At the r²SCAN+rVV10 shifted to the HSE06 gap level, InUBr6 in C2/m shows a n (λ = 589 nm, E at 34° to c) of 0.93, a 589 nm refractive index along an indicatrix axis inclined at 48° to a of 2.11 and a n_b(589 nm) of 2.18. According to r²SCAN+rVV10 shifted to the HSE06 gap, monoclinic rubidium sodium gold arsenide (Rb3NaAu2As2) in Pm has a n (λ = 589 nm, E at 32° to c) of 2.70, a 589 nm refractive index along an indicatrix axis inclined at 47° to a of 3.79 and a n_b(589 nm) of 4.23. At the r²SCAN+U shifted to the HSE06 gap level, triclinic lithium chromium vanadium oxide (Li5Cr2V3O10) in P-1 shows a n (λ = 589 nm, E at 13° to c) of 2.12, a 589 nm refractive index along an indicatrix axis inclined at 49° to a of 2.15 and a real part of the refractive index at 589 nm with the electric field 38° off the b axis of 2.24. At the r²SCAN shifted to the HSE06 gap level, orthorhombic sodium lead plutonium fluoride (Na2PbPuF8) in Pmmm shows a refractive index for 589 nm light polarised parallel to the a-axis of 1.66, a n_b(589 nm) of 1.62 and a refractive index for 589 nm light polarised parallel to the c-axis of 1.72. According to r²SCAN+rVV10 shifted to the HSE06 gap, monoclinic Fr5O6At in C2/m has a refractive index for 589 nm light polarised parallel to the a-axis of 1.96, a n_b(589 nm) of 1.99 and a refractive index at 589 nm normal to the ab plane of 2.00. According to r²SCAN shifted to the HSE06 gap, La2MgTcO6 in C2/m has a refractive index at 589 nm nearly normal to the bc plane of 2.18, a real part of the refractive index at 589 nm with the electric field 12° off the b axis of 2.21 and a n (λ = 589 nm, E at 11° to c) of 2.24. According to r²SCAN shifted to the HSE06 gap, orthorhombic ThKP3O10 in P212121 has a refractive index for 589 nm light polarised parallel to the a-axis of 1.63, a n_b(589 nm) of 1.64 and a refractive index for 589 nm light polarised parallel to the c-axis of 1.64. At the r²SCAN shifted to the HSE06 gap level, monoclinic SrBiO4B in P21/c shows a n_b(589 nm) of 1.96, a refractive index along a* (λ = 589 nm) of 1.98 and a refractive index for 589 nm light polarised parallel to the c-axis of 2.04.